DFT results

At the DFT (r2SCAN) level, NdSm₂Tb₅ [Pbam] shows a DOS at E_F of 1.27 per eV per atom, a γ_bare of 23.92 mJ/(mol K²) and a density of 7.84 g/cc.
According to DFT (r2SCAN), amorphous W71Ni29 (remark: a learned potential made the glass; some cells are partly ordered) has an electronic density of states at the Fermi energy of 0.77 per eV per atom and a band-structure Sommerfeld coefficient γ_band of 2.2 ×10⁻⁴ k_B/K per atom.
According to DFT (r2SCAN), amorphous W₄Mo alloy (remark: a learned potential made the glass; some cells are partly ordered) has an electronic density of states at the Fermi energy of 0.70 per eV per atom and a band-structure Sommerfeld coefficient γ_band of 1.9 ×10⁻⁴ k_B/K per atom.
According to r2SCAN+U, Cs₂Cu₃CoF₁₂ [C2/m] has a DOS at E_F of 0.05 per eV per atom, a γ_bare of 2.3 mJ/(mol K²) and a density of 4.57 g/cc.
At the DFT (r2SCAN) level, amorphous Ti₃TaZr alloy (remark: a learned potential made the glass; some cells are partly ordered) shows an electronic density of states at the Fermi energy of 1.2 per eV per atom and a band-structure Sommerfeld coefficient γ_band of 3.5 ×10⁻⁴ k_B/K per atom.
According to DFT (r2SCAN), amorphous TaAuTi alloy (atomic ratio Ta:Au:Ti = 56:35:9) (remark: a learned potential made the glass; some cells are partly ordered) has an electronic density of states at the Fermi energy of 0.74 per eV per atom and a band-structure Sommerfeld coefficient γ_band of 2.0 ×10⁻⁴ k_B/K per atom.
According to DFT (r2SCAN), amorphous Ta78Ni22 (remark: a learned potential made the glass; some cells are partly ordered) has an electronic density of states at the Fermi energy of 0.84 per eV per atom and a band-structure Sommerfeld coefficient γ_band of 2.4 ×10⁻⁴ k_B/K per atom.
According to DFT (r2SCAN), amorphous Zr52.5Cu17.9Ni14.6Al10Ti5 (remark: a learned potential made the glass) has an electronic density of states at the Fermi energy of 0.87 per eV per atom and a band-structure Sommerfeld coefficient γ_band of 2.5 ×10⁻⁴ k_B/K per atom.
At the DFT (r2SCAN) level, TbMnSi [Pnma] shows a DOS at E_F of 0.70 per eV per atom, a γ_bare of 4.98 mJ/(mol K²), a density of 6.96 g/cc and a net magnetic moment excluding 4f moments of 0.00 μB per formula unit.
In experiments on MoO2 (monoclinic, P21/c), the density is 6.34 g/cm³. At the r2SCAN+U level, rutile MoO2 [P42/mnm] shows a DOS at E_F of 0.10 per eV per atom, a γ_bare of 0.69 mJ/(mol K²) and a density of 6.13 g/cc.
At the DFT (r2SCAN) level, amorphous MoB alloy (atomic ratio Mo:B = 62:38) (remark: a learned potential made the glass) shows an electronic density of states at the Fermi energy of 0.49 per eV per atom and a band-structure Sommerfeld coefficient γ_band of 1.4 ×10⁻⁴ k_B/K per atom.
At the DFT (r2SCAN) level, amorphous Ca₇Ti₃ alloy (remark: a learned potential made the glass; the alloy has partly unmixed) shows an electronic density of states at the Fermi energy of 1.2 per eV per atom and a band-structure Sommerfeld coefficient γ_band of 3.5 ×10⁻⁴ k_B/K per atom.
At the DFT (r2SCAN) level, antiperovskite Sm₃AlC shows a DOS at E_F of 0.26 per eV per atom, a γ_bare of 3.10 mJ/(mol K²) and a density of 6.46 g/cc.
At the DFT (r2SCAN) level, amorphous Ni62N23Mo15 (remark: a learned potential made the glass) shows an electronic density of states at the Fermi energy of 0.87 per eV per atom and a band-structure Sommerfeld coefficient γ_band of 2.4 ×10⁻⁴ k_B/K per atom.
At the DFT (r2SCAN) level, amorphous ZrTiB alloy (atomic ratio Zr:Ti:B = 77:16:7) (remark: a learned potential made the glass; some cells are partly ordered) shows an electronic density of states at the Fermi energy of 1.1 per eV per atom and a band-structure Sommerfeld coefficient γ_band of 3.2 ×10⁻⁴ k_B/K per atom.
According to DFT (r2SCAN), amorphous WNbB alloy (atomic ratio W:Nb:B = 70:12:18) (remark: a learned potential made the glass) has an electronic density of states at the Fermi energy of 0.55 per eV per atom and a band-structure Sommerfeld coefficient γ_band of 1.6 ×10⁻⁴ k_B/K per atom.
At the DFT (r2SCAN) level, amorphous WTa alloy (atomic ratio W:Ta = 79:21) (remark: a learned potential made the glass; some cells are partly ordered) shows an electronic density of states at the Fermi energy of 0.70 per eV per atom and a band-structure Sommerfeld coefficient γ_band of 2.0 ×10⁻⁴ k_B/K per atom.
According to r2SCAN+U, Sr2CoRhO6 [C2/m] has a DOS at E_F of 0.23 per eV per atom, a γ_bare of 5.4 mJ/(mol K²) and a density of 6.03 g/cc.
At the DFT (r2SCAN) level, amorphous Zr47Cu31Al13Ni9 (remark: a learned potential made the glass) shows an electronic density of states at the Fermi energy of 0.78 per eV per atom and a band-structure Sommerfeld coefficient γ_band of 2.2 ×10⁻⁴ k_B/K per atom.
According to DFT (r2SCAN), amorphous Ni63Si28Cu9 (remark: a learned potential made the glass; some cells are partly ordered) has an electronic density of states at the Fermi energy of 0.54 per eV per atom and a band-structure Sommerfeld coefficient γ_band of 1.6 ×10⁻⁴ k_B/K per atom.
According to DFT (r2SCAN), amorphous Ti51Hf26Nb18Al5 (remark: a learned potential made the glass; some cells are partly ordered) has an electronic density of states at the Fermi energy of 1.1 per eV per atom and a band-structure Sommerfeld coefficient γ_band of 3.1 ×10⁻⁴ k_B/K per atom.
According to DFT (r2SCAN), amorphous Ca₇Zr₃ alloy (remark: a learned potential made the glass; the alloy has partly unmixed) has an electronic density of states at the Fermi energy of 1.2 per eV per atom and a band-structure Sommerfeld coefficient γ_band of 3.4 ×10⁻⁴ k_B/K per atom.
According to DFT (r2SCAN), amorphous Mg₇Zn₃ alloy (remark: a learned potential made the glass; some cells are partly ordered) has an electronic density of states at the Fermi energy of 0.35 per eV per atom and a band-structure Sommerfeld coefficient γ_band of 0.99 ×10⁻⁴ k_B/K per atom.
According to r2SCAN+rVV10, Er₆CoTe₂ [Amm2] has a DOS at E_F of 0.85 per eV per atom, a γ_bare of 18.00 mJ/(mol K²), a density of 9.70 g/cc and a net magnetic moment excluding 4f moments of 0.00 μB per formula unit.